{"formula": "Rb1 S3 Si1 Tl1", "sg": "No. 12", "xc": "r2SCAN+rVV10", "mean on-site interatomic force constant (IFC) for Rb [N/m]": 27, "mean on-site interatomic force constant (IFC) for Tl [N/m]": 32, "mean on-site interatomic force constant (IFC) for Si [N/m]": 304, "mean on-site interatomic force constant (IFC) for S [N/m]": 134}
{"formula": "B1 F7 Sn2", "sg": "No. 62", "xc": "r2SCAN+rVV10", "mean on-site interatomic force constant (IFC) for Sn [N/m]": 167, "mean on-site interatomic force constant (IFC) for B [N/m]": 581, "mean on-site interatomic force constant (IFC) for F [N/m]": 161}
{"formula": "C1 K3 O8 V1", "sg": "No. 8", "xc": "r2SCAN meta-GGA", "mean on-site interatomic force constant (IFC) for K [N/m]": 42, "mean on-site interatomic force constant (IFC) for V [N/m]": 715, "mean on-site interatomic force constant (IFC) for C [N/m]": 899, "mean on-site interatomic force constant (IFC) for O [N/m]": 301}
{"formula": "As1 Cu1 Ge1 Se1", "sg": "No. 160", "xc": "r2SCAN meta-GGA", "mean on-site interatomic force constant (IFC) for Cu [N/m]": 85, "mean on-site interatomic force constant (IFC) for Ge [N/m]": 164, "mean on-site interatomic force constant (IFC) for As [N/m]": 149, "mean on-site interatomic force constant (IFC) for Se [N/m]": 150}